Simulation summary

crystal  space group  method  minimum zirconium–nitrogen bond distance d_min [Å]  shortest Zr–Zr bond length [Å]
Zr3N  Cmme, orthorhombic  r²SCAN  2.24  3.12